Calculated properties

Nb2Co7 (C2/m), -0.8% biaxial strain in the (100) plane | PBEsol+DMFT | electronic heat capacity coefficient γ: 58.185 mJ/(mol K²)
MnCrAsP (Pm), 1 + 1 superlattice | PBEsol+DMFT | electronic heat capacity coefficient γ: 36.008 mJ/(mol K²)